Simulation summary

ordered K₁.₂₅Na₀.₇₅MoO₄ in P1, substitutional Mg on the Na site, 1a (0.7, 0.36, 0.08) by HSE06 (remark: further charges may be stable) → ε(+/0) − Ev 5.15 eV, donor ionization energy (+/0) 0.73 eV
Ga₂ZnSe₂ in R3̄m by PET-OMat-S (machine-learned potential) → lowest optical phonon frequency at Γ (imaginary shown as negative) 12.70 cm-1